FrSbCl6 [C2/c, No. 15] by r2SCAN+rVV10 => hole mass (at 19° from the normal to the ab plane) 3.1 m_e, hole mass (at 19° from a) 9.2 m_e, hole mass (along b) 11 m_e
Ba3Sr4O7 [Immm, No. 71], conduction-band electrons by HSE06+SOC => highest power factor over relaxation time (300 K) 8.4 ×10¹⁰ W/(m K² s), highest power factor over relaxation time (600 K) 23 ×10¹⁰ W/(m K² s), highest power factor over relaxation time (900 K) 44 ×10¹⁰ W/(m K² s)